formula, symmetry, functional, result
monoclinic NiPd2As4, No. 12, r2SCAN meta-GGA, E_hull 83 meV/atom; cohesive energy per atom 3.74 eV per atom; DOS at EF 0.38 per eV per atom; γ_band 6.30 mJ/(mol K²); ρ_calc 8.08 g cm⁻³
orthorhombic TaV5Mn6, No. 65, r2SCAN meta-GGA, E_hull 44 meV/atom; cohesive energy per atom 4.39 eV per atom; DOS at EF 0.59 per eV per atom; γ_band 16.6 mJ/(mol K²); ρ_calc 7.86 g cm⁻³; E_form (SOC) -0.166 eV per atom
CaMg6Ag4, P-6m2, r2SCAN meta-GGA, E_hull 43 meV/atom; cohesive energy per atom 2.32 eV per atom; DOS at EF 0.43 per eV per atom; γ_band 11.1 mJ/(mol K²); ρ_calc 4.33 g cm⁻³
AgAu5, Cmmm, r2SCAN meta-GGA, E_hull 2 meV/atom; cohesive energy per atom 3.37 eV per atom; DOS at EF 0.26 per eV per atom; γ_band 3.60 mJ/(mol K²); ρ_calc 17.31 g cm⁻³; E_form (SOC) -0.037 eV per atom
tetragonal Ni6AlGe, No. 123, r2SCAN meta-GGA, E_hull 0.0 meV/atom; cohesive energy per atom 4.76 eV per atom; DOS at EF 0.65 per eV per atom; γ_band 12.16 mJ/(mol K²); ρ_calc 8.53 g cm⁻³
cubic Mg2Ni21B6, No. 225, r2SCAN meta-GGA, E_hull 0.0 meV/atom; cohesive energy per atom 5.04 eV per atom; DOS at EF 0.58 per eV per atom; γ_band 39.7 mJ/(mol K²); ρ_calc 7.90 g cm⁻³
monoclinic Sr3Pd3In8, No. 12, r2SCAN meta-GGA, E_hull 54 meV/atom; cohesive energy per atom 3.22 eV per atom; DOS at EF 0.40 per eV per atom; γ_band 13.2 mJ/(mol K²); ρ_calc 7.27 g cm⁻³
Y2RhIr3Si4, P-4m2, r2SCAN meta-GGA, E_hull 30 meV/atom; cohesive energy per atom 6.53 eV per atom; DOS at EF 0.46 per eV per atom; γ_band 10.9 mJ/(mol K²); ρ_calc 9.73 g cm⁻³; E_form (SOC) -1.146 eV per atom
orthorhombic Cu3Au2Ge, No. 65, r2SCAN meta-GGA, E_hull 74 meV/atom; cohesive energy per atom 3.70 eV per atom; DOS at EF 0.28 per eV per atom; γ_band 4.02 mJ/(mol K²); ρ_calc 12.67 g cm⁻³; E_form (SOC) 0.024 eV per atom
Tl3Mg2SbTe6, C2/m, r2SCAN+rVV10, E_hull 45 meV/atom; cohesive energy per atom 2.85 eV per atom; DOS at EF 0.49 per eV per atom; γ_band 13.8 mJ/(mol K²); ρ_calc 7.04 g cm⁻³; E_form (SOC) -0.454 eV per atom
orthorhombic RaNiH4, No. 63, r2SCAN meta-GGA, E_hull 26 meV/atom; cohesive energy per atom 2.91 eV per atom; DOS at EF 0.03 per eV per atom; γ_band 0.48 mJ/(mol K²); ρ_calc 6.49 g cm⁻³; E_form (SOC) -0.336 eV per atom
orthorhombic ordered LaSe0.75S0.25, No. 65, r2SCAN+rVV10, E_hull 3 meV/atom; cohesive energy per atom 5.83 eV per atom; DOS at EF 0.54 per eV per atom; γ_band 2.56 mJ/(mol K²); ρ_calc 6.25 g cm⁻³